DFT results

Li2MnVF7 (space group #74); PBE+U; cell volume (44 atoms): 576.4 Å³; volume per atom: 13.10 Å³
CdAuP3 (space group #12); GGA-PBEsol; cell volume: 396.0 Å³; number of atoms in the cell: 20
Ag3TaS2Te2 (space group C2); r²SCAN; cell volume: 440.1 Å³; number of formula units Z: 2
CdZnS2 (space group #31); WC; cell volume: 174.7 Å³; number of formula units Z: 2; volume per atom: 21.84 Å³
Ir4ZrGa3 (space group #229); LAK; cell volume: 245.4 Å³; number of atoms in the cell: 16
V8Ir (space group I4/mmm); HSEsol; cell volume: 229.0 Å³; number of formula units Z: 2
CdPt5Sb (space group P4/mmm); r2SCAN+D3(BJ)-ATM; cell volume (7 atoms): 121.1 Å³; volume per atom: 17.30 Å³
karrooite (magnesium dititanate); optB88-vdW; cell volume (32 atoms): 368.3 Å³
Li (space group I4/mmm); r²SCAN; cell volume (2 atoms): 41.91 Å³
RhCu2Ag2 (space group #12); OFR2; cell volume: 140.4 Å³; number of formula units Z: 2
In2PAs (space group P3m1); PET-MAD-S 1.6 (machine-learned potential); cell volume: 355.3 Å³; number of atoms in the cell: 16; volume per atom: 22.21 Å³
Cs2MgZnAg2S4 (space group #21); r²SCAN; cell volume: 539.9 Å³; number of formula units Z: 2; volume per atom: 27.00 Å³